DFT results

lithium aluminum rhodium oxide Li2AlRhO4 in P2/m, monoclinic | HSE06 | transverse speed of sound in a polycrystal 4.105 km/s | elastic Debye temperature 661.4 K
ordered Ba0.5Ca0.5Eu2 in P4/mmm, tetragonal | r²SCAN | transverse speed of sound in a polycrystal 1.269 km/s | elastic Debye temperature 116.3 K
GaAl3AsP2Bi in Cm | PBEsol | transverse speed of sound in a polycrystal 2.865 km/s | elastic Debye temperature 331.8 K
lead mercury telluride Pb3HgTe4 in P1, triclinic, P1 configuration, 46% heteroatomic pairs | GFN1-xTB (tight binding) (remark: doubtful) | transverse speed of sound in a polycrystal 2.159 km/s | elastic Debye temperature 231.9 K
Ta6VCr2Co3 in Immm | MACE-MPA-0 (machine-learned potential) | transverse speed of sound in a polycrystal 2.417 km/s | elastic Debye temperature 330.4 K
ZrMn6GaPb5 intermetallic in P-6m2, hexagonal | PBEsol (remark: not the ground state) | transverse speed of sound in a polycrystal 2.364 km/s | elastic Debye temperature 301.7 K
Zn6SeTe5 in Pmm2, orthorhombic | PBEsol | transverse speed of sound in a polycrystal 2.085 km/s | elastic Debye temperature 231.2 K
Al2AuCu9 intermetallic in P-3m1, trigonal | MACE-MPA-0 (machine-learned potential) | transverse speed of sound in a polycrystal 2.191 km/s | elastic Debye temperature 312.8 K
cobalt lead fluoride CoPbF6 in R-3, rhombohedral | r²SCAN | transverse speed of sound in a polycrystal 2.036 km/s | elastic Debye temperature 277.0 K
barium titanium ruthenium oxide BaTiRuO6 in P-31m, trigonal | SevenNet-0 (machine-learned potential) | transverse speed of sound in a polycrystal 2.178 km/s | elastic Debye temperature 292.9 K